Computed values

HoPt [Pnma] was studied in DFT (r2SCAN) (remark: metallic, and in good metals electrons carry most of the heat), where its electronic thermal conductivity by Wiedemann Franz at 300 K equals 36 W/(m K), its bulk over shear modulus equals 3.16, its longitudinal sound speed equals 3.44 km/s, its transverse sound speed equals 1.62 km/s, its mean sound speed equals 1.83 km/s, its Debye temperature equals 196 K and its minimum lattice thermal conductivity equals 0.48 W/(m K). Within DFT (r2SCAN), Cu3Pt2Sr [P6/mmm] (remark: metallic, and in good metals electrons carry most of the heat) is found to have an electronic thermal conductivity by Wiedemann Franz at 300 K (PBEsol) of 62 W/(m K), a bulk over shear modulus of 2.43, a longitudinal sound speed of 4.18 km/s, a transverse sound speed of 2.15 km/s, a mean sound speed of 2.41 km/s, a Debye temperature of 280 K and a minimum lattice thermal conductivity of 0.72 W/(m K). Ge5Ti6 [Ibam] was studied in DFT (r2SCAN) (remark: metallic, and in good metals electrons carry most of the heat), where its electronic thermal conductivity by Wiedemann Franz at 300 K equals 4.2 W/(m K), its bulk over shear modulus equals 1.50, its longitudinal sound speed equals 6.51 km/s, its transverse sound speed equals 3.87 km/s, its mean sound speed equals 4.29 km/s, its Debye temperature equals 508 K and its minimum lattice thermal conductivity equals 1.3 W/(m K). Cu5In [P-62m] was studied in DFT (r2SCAN) (remark: metallic, and in good metals electrons carry most of the heat), where its electronic thermal conductivity by Wiedemann Franz at 300 K equals 160 W/(m K), its bulk over shear modulus equals 3.66, its longitudinal sound speed equals 4.48 km/s, its transverse sound speed equals 2.00 km/s, its mean sound speed equals 2.26 km/s, its Debye temperature equals 286 K and its minimum lattice thermal conductivity equals 0.85 W/(m K).